{"formula": "filled skutterudite CeFe₄P₁₂", "sg": "Im-3", "xc": "r2SCAN", "magnetic moment [μB/atom]": 0.0}
{"formula": "HgZn5S4Te2", "sg": "R3", "xc": "PET-MAD-S 1.6+D3(BJ) (machine-learned potential)", "lowest optical phonon at the zone centre (negative if imaginary) [cm⁻¹]": 42.13}
{"formula": "Nb-Ni-Rh compound NbNi₄Rh", "sg": "F-43m", "xc": "r2SCAN", "permittivity at 633 nm (ε1)": -5.7, "permittivity at 633 nm (ε2)": 34}
{"formula": "Ba2Au3AlGe4", "sg": "P-4m2", "xc": "r2SCAN", "field gradient Vzz (Ba) [×10²¹ V/m²]": 4.61, "field gradient's asymmetry (Ba)": 0.55, "quadrupole coupling size (Ba) [MHz]": 26.3, "highest NQR line (Ba) [MHz]": 13.8, "field gradient Vzz (Al) [×10²¹ V/m²]": -1.59, "field gradient's asymmetry (Al)": 0.00}
{"formula": "MgZnO2", "sg": "P3m1", "xc": "r2SCAN+D3(BJ)", "remark": "doubtful: it includes the strain energy of another functional's geometry", "energy relative to the Cm structure [meV/atom]": -0.710}
{"formula": "BaGeIrO₆", "sg": "P312", "xc": "r2SCAN", "volume [Å³/atom]": 15}
{"formula": "indium sulfide (In₂S₃)", "sg": "R-3m", "xc": "r2SCAN+rVV10", "barrier to sliding [meV/Å²]": 1.99}
{"formula": "Sr2ScAlS5", "sg": "Cmc21", "xc": "r2SCAN", "mean phonon frequency (Sr) [cm-1]": 112, "mean phonon frequency (Sc) [cm-1]": 211, "mean phonon frequency (Al) [cm-1]": 325, "mean phonon frequency (S) [cm-1]": 231}
{"formula": "Mn₃O₂S", "sg": "C2/m", "xc": "r2SCAN", "density [g/cm³]": 4.25, "cohesive energy [eV/atom]": 4.63}
{"formula": "Y-Mo-Ga compound YMo₂Ga₂", "sg": "I4/mmm", "xc": "r2SCAN", "electrons per atom (filled shells, Ga 4p)": 2.3, "band centre from the Fermi level (filled shells, Ga 4p) [eV]": -2.79}
{"formula": "PrRh4Ga", "sg": "P6/mmm", "xc": "PBEsol", "remark": "4f moments left out", "magnetic moment [μB/atom]": 0.0}
{"formula": "TlGa3As4", "sg": "I-42m", "xc": "r2SCAN+rVV10", "formation energy [eV/atom]": -0.3}
{"formula": "IrGe", "sg": "Pnma", "xc": "r2SCAN", "states at Fermi level with spin-orbit coupling [per eV per atom]": 0.52}
{"formula": "Ir-Co-Ni compound IrCo₃Ni", "sg": "Imm2", "xc": "rVV10", "density of states within about 0.4 eV of the Fermi level [states/eV per atom]": 1.384, "largest spin moment on one atom [μB]": 1.710}
{"formula": "CmO₂", "sg": "Fm-3m", "xc": "r2SCAN", "nearest neighbours (Cm–O) [Å]": 2.35}
{"formula": "hexagonal lanthanum oxide", "sg": "P-3m1", "case": "(F_O–V_La) defect complex", "xc": "r2SCAN", "remark": "F_O–v_La can rearrange into a lower defect", "binding energy (positive if they attract) (F_O(+1) + v_La(-3) → F_O–v_La(-2)) [eV]": 0.68}
{"formula": "strontium palladium silicide (Sr₂Pd₄Si₃)", "sg": "Cmce", "xc": "r2SCAN", "mean Bader charge (Sr) [e]": 1.34, "mean Bader charge (Pd) [e]": -0.73, "mean Bader charge (Si) [e]": 0.08}
{"formula": "zinc palladium oxide (ZnPdO₃)", "sg": "R-3", "xc": "r2SCAN+rVV10", "magnetic moment [μB/atom]": 0.0}
{"formula": "hafnium titanium carbide (Hf₂TiC₃)", "sg": "Pnma", "xc": "r2SCAN", "resistivity times mean free path along worst axis [×10⁻¹⁶ Ω m²]": 32.7}
{"formula": "niobium gold nitride (Nb₃AuN)", "sg": "Cmcm", "xc": "r2SCAN", "plasma frequency [eV]": 2.99, "rms Fermi velocity [×10⁵ m/s]": 2.92, "resistivity times mean free path [×10⁻¹⁶ Ω m²]": 17.1, "lowest plasma frequency [eV]": 2.49, "highest plasma frequency [eV]": 3.43, "resistivity times mean free path along best axis [×10⁻¹⁶ Ω m²]": 14.0}
{"formula": "ordered Mg₀.₇₅Zn₀.₂₅O", "sg": "P4/mmm", "case": "V_O, Wyck. 1d, x/a = 0.5, y/b = 0.5, z/c = 0.5", "xc": "r2SCAN with HSE06 band edges", "emission width at 300 K (electron capture at charge +2) [eV]": 0.63}
{"formula": "Sr-La-Mg-Ag compound Sr₅LaMg₂Ag₄", "sg": "I4/mmm", "xc": "PBEsol", "formation energy [eV/atom]": -0.2}
{"formula": "Na5Er4Si4O16F", "sg": "I-4", "xc": "r2SCAN shifted to the HSE06 gap", "remark": "4f levels left out", "onset of direct absorption at 1 per μm [eV]": 7.07, "calculated onset above band gap [eV]": 0.34, "onset of direct absorption at 10 per μm [eV]": 7.88, "direct absorption at 589 nm [per μm]": 0.00, "efficiency of an ideal solar cell 0.5 μm thick by direct absorption [%]": 0.0}
{"formula": "Sc₂SSe₂", "sg": "C2/m", "xc": "PBEsol", "remark": "doubtful", "mean electronic relative permittivity": 10.16, "mean lattice thermal conductivity at 300 K [W/(m K)]": 4.930, "mean lattice thermal conductivity at 300 K with a single isotope of each element [W/(m K)]": 5.006, "long-wavelength refractive index (mean over directions)": 3.187}
{"formula": "platinum diselenide (PtSe₂)", "sg": "R-3m", "case": "p-type carriers", "xc": "r2SCAN+SOC", "remark": "The undoped crystal's own electrons and holes change the coefficient by 10 μV/K or more up to 10¹⁹ per cm³ at 600 K and up to 10²⁰ at 900 K, and the second set's often at heavier doping and lower temperature too. Those values, of which some even have their sign reversed, hang on the gap, and on giving electrons and holes the same relaxation time. r2SCAN usually makes a gap too narrow. HSE06 gives these bands a gap of 0.76 eV", "Seebeck coefficient at 900 K (doping 1e+18 per cm³) [μV/K]": -183, "Seebeck coefficient at 900 K (doping 1e+19 per cm³) [μV/K]": -98, "Seebeck coefficient at 900 K (doping 1e+20 per cm³) [μV/K]": 256, "Seebeck coefficient at 900 K (doping 1e+21 per cm³) [μV/K]": 135}
{"formula": "Ba-In-Ga compound BaIn₂Ga", "sg": "Amm2", "xc": "r2SCAN", "remark": "elastically unstable", "density [g/cm³]": 6.33}
{"formula": "ruthenium zinc boride (Ru₅Zn₂B₄)", "sg": "Pbam", "xc": "r2SCAN", "formation energy [eV/atom]": -0.3}
{"formula": "melt-quenched amorphous LaZrOxNy (La:Zr = 50:50, O:N = 70:30)", "xc": "r2SCAN+rVV10", "remark": "a learned potential made the glass", "density [g/cm³]": 5.84}
{"formula": "potassium barium osmium oxide (K₂BaOsO₅)", "sg": "Immm", "xc": "r2SCAN", "sizes of spin moments (with spin-orbit coupling, Os) [μB]": 0.69}
{"formula": "RbNbB₂O₆", "sg": "Pmn2₁", "xc": "r2SCAN", "percent change of axes for 1 percent of volume (a)": 0.20, "percent change of axes for 1 percent of volume (b)": 0.28, "percent change of axes for 1 percent of volume (c)": 0.53}
{"formula": "Al₄SnSb₂Te", "sg": "I-42m", "xc": "r2SCAN+rVV10", "calculated band gap [eV]": 1.3}
{"formula": "Sr-Rh compound SrRh₃", "sg": "R-3m", "xc": "r2SCAN", "interband ε2 (3 eV)": 11, "interband ε2 (5 eV)": 5.6}